CaLaInSn (Pmmm) | r2SCAN | principal component of the electric field gradient at the calcium site: -0.44 ×10²¹ V/m² | electric field gradient asymmetry η at the calcium nucleus: 0.54 | Ca NQCC (absolute value): 0.436 MHz | frequency of the uppermost Ca NQR line: 0.091 MHz | principal component of the electric field gradient at the lanthanum site: -7.34 ×10²¹ V/m² | electric field gradient asymmetry η at the lanthanum nucleus: 0.19